[r2SCAN+U] tetragonal BaCr4Sb2O12 (I4/m, No. 87): mean Ba Bader volume = 26.0 Å³, mean Cr Bader volume = 7.7 Å³, mean Sb Bader volume = 9.0 Å³, mean O Bader volume = 12.9 Å³
[DFT-r2SCAN] cubic Tm10Mn13C18 (I-43m, No. 217): mean Tm Bader volume = 13.2 Å³, mean Mn Bader volume = 11.1 Å³, mean C Bader volume = 12.7 Å³
[DFT-r2SCAN] Mg3Al2N4 (C2/c): mean Mg Bader volume = 5.0 Å³, mean Al Bader volume = 3.7 Å³, mean N Bader volume = 18.6 Å³
[r2SCAN+rVV10] monoclinic Mg2In3Bi4 (C2/m, No. 12): mean Mg Bader volume = 8.8 Å³, mean In Bader volume = 27.7 Å³, mean Bi Bader volume = 39.5 Å³
[r2SCAN+rVV10] rhombohedral SbS24Cl3 (R3m, No. 160): mean Sb Bader volume = 23.6 Å³, mean S Bader volume = 25.2 Å³, mean Cl Bader volume = 33.2 Å³
[r2SCAN+rVV10] monoclinic Ta2RhS6 (C2/m, No. 12): mean Rh Bader volume = 16.8 Å³, mean Ta Bader volume = 11.6 Å³, mean S Bader volume = 22.2 Å³
[DFT-r2SCAN] monoclinic K2Na3OsO6 (C2/m, No. 12): mean K Bader volume = 18.1 Å³, mean Na Bader volume = 9.1 Å³, mean Os Bader volume = 9.7 Å³, mean O Bader volume = 16.4 Å³
[DFT-r2SCAN] Pb2Sb2O7 (Ima2): mean Pb Bader volume = 20.9 Å³, mean Sb Bader volume = 9.1 Å³, mean O Bader volume = 13.6 Å³
[DFT-r2SCAN] trigonal K2Ca2Ge2O7 (P-31m, No. 162): mean K Bader volume = 18.6 Å³, mean Ca Bader volume = 11.6 Å³, mean Ge Bader volume = 8.0 Å³, mean O Bader volume = 16.0 Å³
[r2SCAN+U] monoclinic MgCrF5 (P21/c, No. 14): mean Mg Bader volume = 4.8 Å³, mean Cr Bader volume = 7.5 Å³, mean F Bader volume = 14.1 Å³
[DFT-r2SCAN] orthorhombic RbNbTeO6 (Imma, No. 74): mean Rb Bader volume = 29.0 Å³, mean Nb Bader volume = 8.8 Å³, mean Te Bader volume = 8.3 Å³, mean O Bader volume = 15.0 Å³
[DFT-r2SCAN] monoclinic Cu2ZrTeSeS (C2/m, No. 12): mean Cu Bader volume = 14.2 Å³, mean Zr Bader volume = 13.9 Å³, mean Te Bader volume = 33.3 Å³, mean Se Bader volume = 32.7 Å³, mean S Bader volume = 28.9 Å³
[DFT-r2SCAN] tetragonal Mg2RhAl4Ge2 (I4/mmm, No. 139): mean Mg Bader volume = 6.9 Å³, mean Rh Bader volume = 37.2 Å³, mean Al Bader volume = 8.4 Å³, mean Ge Bader volume = 37.8 Å³
[DFT-r2SCAN] La2Ni3Ga6 (P-62m): mean La Bader volume = 21.6 Å³, mean Ni Bader volume = 16.9 Å³, mean Ga Bader volume = 17.9 Å³
[DFT-r2SCAN] trigonal CaMg3Al8 (P3m1, No. 156): mean Ca Bader volume = 13.8 Å³, mean Mg Bader volume = 7.4 Å³, mean Al Bader volume = 24.1 Å³
[DFT-r2SCAN] triclinic Na4Bi2O5 (P-1, No. 2): mean Na Bader volume = 8.7 Å³, mean Bi Bader volume = 24.2 Å³, mean O Bader volume = 17.8 Å³
[r2SCAN+rVV10] triclinic C2H6N8O3 (P-1, No. 2): mean C Bader volume = 4.8 Å³, mean H Bader volume = 2.9 Å³, mean O Bader volume = 15.5 Å³, mean N Bader volume = 12.7 Å³
[r2SCAN+rVV10] Rb4NaNp3S8 (R-3m): mean Rb Bader volume = 27.7 Å³, mean Na Bader volume = 9.2 Å³, mean Np Bader volume = 20.1 Å³, mean S Bader volume = 33.1 Å³
[DFT-r2SCAN] pyrochlore ruthenate Eu2Ru2O7: mean Eu Bader volume = 14.9 Å³, mean Ru Bader volume = 10.8 Å³, mean O Bader volume = 12.1 Å³
[r2SCAN+rVV10] orthorhombic LaAcS3 (Pnma, No. 62): mean La Bader volume = 21.0 Å³, mean Ac Bader volume = 23.7 Å³, mean S Bader volume = 29.0 Å³
[DFT-r2SCAN] orthorhombic Sc4Ni3Rh (Pmmm, No. 47): mean Sc Bader volume = 10.7 Å³, mean Ni Bader volume = 20.2 Å³, mean Rh Bader volume = 23.6 Å³
[r2SCAN+U] ZrW4O12 (I4/mmm): mean Zr Bader volume = 9.8 Å³, mean W Bader volume = 10.0 Å³, mean O Bader volume = 13.6 Å³
[DFT-r2SCAN] tetragonal HfZrCu2Ge4 (P4mm, No. 99): mean Hf Bader volume = 14.0 Å³, mean Zr Bader volume = 14.2 Å³, mean Cu Bader volume = 12.8 Å³, mean Ge Bader volume = 19.2 Å³
[DFT-r2SCAN] tetragonal PtAu6Zn (I4/mmm, No. 139): mean Pt Bader volume = 18.0 Å³, mean Au Bader volume = 17.6 Å³, mean Zn Bader volume = 10.8 Å³